r2SCAN meta-GGA predicts that IrTiP in P-62m has a unit cell volume of 125.3 Å³ and a number of formula units Z of 3.
PET-MAD-S 1.6 (machine-learned potential) gives NbMo2 in P-3m1 a cell volume V (3 atoms) of 49.39 Å³.
r2SCAN meta-GGA predicts that Zn2IrY in Cmcm has a cell volume of 287.2 Å³ and a number of atoms in the cell of 16.
DFT (PBEsol) gives Li2BeSiTe4 in P1 a conventional cell volume of 453.2 Å³ and a number of formula units Z of 2.
r2SCAN meta-GGA gives EuNiAs in P63/mmc a unit cell volume (6 atoms) of 120.3 Å³ and a volume per atom of 20.05 Å³.
MS-PBEl gives Au3Sb in Pm-3m a unit cell volume of 75.62 Å³ and a number of atoms in the cell of 4.
r2SCAN meta-GGA gives VRu2 in Immm a unit cell volume (6 atoms) of 80.99 Å³ and a volume per atom of 13.50 Å³.
r2SCAN meta-GGA gives AlIn5NP5 in Cm a conventional cell volume (24 atoms) of 550.6 Å³.
DFT (PBEsol) gives Zn2SeTe in P3m1 a unit cell volume of 100.4 Å³, a number of formula units Z of 1 and a volume per atom of 25.11 Å³.
PET-OMat-S (machine-learned potential) predicts that Na5RbAs2 in Immm has a unit cell volume of 524.5 Å³ and a number of formula units Z of 2.
vdW-DF3-opt2 gives In4Sr3 in Immm (remark: doubtful: it relaxed to a cell whose proportions differ from the given one's by over 8%) a conventional cell volume (Z = 2) of 447.7 Å³.
DFT (PBEsol) gives NiPdGe2 in Pmn2_1 a cell volume (Z = 2) of 116.4 Å³.
r2SCAN+rVV10 predicts that BaIBr2 in P-1 has a unit cell volume of 327.8 Å³ and a number of formula units Z of 2.
r2SCAN+SOC gives GaIn2As2Sb in P-3m1 a cell volume V of 139.8 Å³ and a number of atoms in the cell of 6.
r2SCANh gives half-Heusler SnPtHf a cell volume (Z = 4) of 253.9 Å³.
PBE+U gives MnFeIr2O6 in C2/m a unit-cell volume (Z = 2) of 241.2 Å³.
DFT (PBEsol) predicts that Ti2ZrNi4Sb4 in I-42m has a unit cell volume of 407.9 Å³ and a number of formula units Z of 2.
DFT (PBEsol) predicts that Ti2ZrHfN4 in Pmmm has a unit cell volume of 84.70 Å³ and a number of formula units Z of 1.
r2SCAN meta-GGA predicts that SnBa3O5 in C2 has a cell volume (Z = 4) of 636.5 Å³.
r2SCAN+D4 gives Cs2Ba3(P2O7)2 in P212121 a volume of the conventional unit cell of 1614 Å³, a number of atoms in the cell of 92 and a volume per atom of 17.54 Å³.
r2SCAN meta-GGA predicts that AlNaSi in P-6m2 has a unit-cell volume of 71.71 Å³, a number of atoms in the cell of 3 and a volume per atom of 23.90 Å³.
r2SCAN+rVV10 gives Sn2KSe4 in Cm a unit cell volume of 903.6 Å³, a number of atoms in the cell of 28 and a volume per atom of 32.27 Å³.
SevenNet-0 (machine-learned potential) gives CSi11 in Pmm2 a unit cell volume (12 atoms) of 220.9 Å³.
DFT-LDA gives C4H10O in P1 a conventional cell volume of 197.0 Å³ and a number of formula units Z of 2.
r2SCAN meta-GGA predicts that SnCa2S3O in Pmc2_1 has a cell volume of 286.6 Å³, a number of atoms in the cell of 14 and a volume per atom of 20.47 Å³.
MS-PBEl predicts that WHf6Si in Pm-3 has a cell volume (8 atoms) of 155.7 Å³.
r2SCAN meta-GGA predicts that AcCu3Cs2F12 in R-3m has a unit-cell volume (hexagonal axes) of 858.6 Å³ and a number of atoms in the cell of 54.
r2SCAN meta-GGA gives RbLuHgF6 in P-6 a unit cell volume (9 atoms) of 123.1 Å³ and a volume per atom of 13.68 Å³.
MACE-MPA-0 (machine-learned potential) gives Zr3HfO8 in Pmmm a unit cell volume of 158.2 Å³ and a number of formula units Z of 1.
r2SCAN meta-GGA gives tetragonal U3Si a unit cell volume of 302.9 Å³ and a number of formula units Z of 4.
SCAN+rVV10 gives HfZr2Se3S3 in P1 a cell volume V of 218.0 Å³ and a number of atoms in the cell of 9.
SCAN predicts that rock salt ScS has a unit cell volume (Z = 4) of 141.2 Å³.